When Mg5Ag2 (space group Ibam) is calculated with r²SCAN, the bare plasma frequency ω_pl is 6.46 eV, the rms band velocity at the Fermi level is 9.49 ×10⁵ m/s, the resistivity–mean free path product (ρλ) is 12.1 ×10⁻¹⁶ Ω m², the minimum unscreened plasma frequency is 6.23 eV, the highest plasma frequency ω_p in any direction is 6.73 eV and the resistivity scaling figure of merit ρλ for the best axis is 11.2 ×10⁻¹⁶ Ω m². When monoclinic CaCd5Cl12 (space group C2/m) is calculated with r2SCAN+SOC, the r²SCAN energy gap with spin-orbit interaction is 4.34 eV. When beta-K2SO4-type thallium selenate is calculated with r²SCAN, the highest longitudinal-optic (LO) polar mode frequency is 883 cm-1. When TiNiRhCu (space group Pmmm) is calculated with r²SCAN, the Cu quadrupolar coupling constant C_Q (absolute value) is 14.8 MHz and the highest nuclear quadrupole resonance frequency of copper is 7.93 MHz. We ran r2SCAN+D3(BJ) on tetragonal CsMg4P2Sb (space group P4/mmm) (remark: doubtful: it includes the strain energy of another functional's geometry) and found that its formation energy per atom is -0.72 eV atom⁻¹. When monoclinic Cu2GeSTe3Zn (space group Cm) is calculated with r2SCAN+rVV10, the density of states at the Fermi level with spin-orbit coupling is 0.014 per eV per atom. We ran r2SCAN+U on orthorhombic Mg2NiO3 (space group Immm) and found that its O a-axis RMS displacement at 298 K is 0.063 Å, its root-mean-square displacement of oxygen atoms along b at 298 K is 0.063 Å and its rms thermal displacement of O atoms parallel to c at 298 K is 0.064 Å. We ran r²SCAN on tetragonal Ir6MnV (space group P4/mmm) and found that its mean Bader effective charge Q_B of V is 1.41 e, its mean Bader effective charge Q_B of Mn is 1.03 e and its mean Bader effective charge Q_B of Ir is -0.41 e. When cubic Fe2InNb (space group Fm-3m) is calculated with PET-OMat-S (machine-learned potential), the longitudinal sound velocity v_l (polycrystalline) is 5.758 km s⁻¹, the shear sound speed (polycrystalline) is 3.179 km s⁻¹ and the θ_D from the mean sound velocity is 432.8 K. When Rb2AuCl (space group Cmcm) is calculated with HSE, the calculated direct gap E_g^dir is 0.66 eV, the calculated electronic band gap E_g with SOC included is 0.69 eV and the calculated lowest direct energy gap with spin–orbit effects is 0.69 eV. When CrMoS4 (space group P-6m2) is calculated with r2SCAN+rVV10, the Cr phonon band center is 273 cm-1, the Mo phonon band center is 249 cm-1 and the S phonon band center is 301 cm-1. When the 193Ir Mössbauer spectrum of monoclinic Cs2IrNa2O4 (space group C2/m) is calculated with r²SCAN, the ⟨δ⟩ relative to Ir metal is 1.76 mm/s. When cubic Ga2Mn6N (space group Fm-3m) is calculated with r²SCAN, the K_0 is 77 GPa. We ran HSEsol on the (100) surface of orthorhombic Ir2Si (space group Pnma) (thickness t = 13.1 Å) and found that its calculated band gap E_g is 0.00 eV. When H incorporated on the O sublattice (H_O) in tetragonal strontium molybdate (doped with 12.5% hydrogen) is calculated with PBEsol+DMFT, the largest lasting magnetic moment of any d shell in the paramagnetic regime is 0.891 μ_B and the largest instantaneous d-electron local moment is 1.694 μ_B. We ran r2SCAN+rVV10 on tetragonal BaOSnSr2 (space group P4/mmm) and found that its shortest Sr–O bond length is 2.60 Å, its shortest Ba–O bond length is 2.66 Å and its shortest Ba–Sn bond length is 3.67 Å.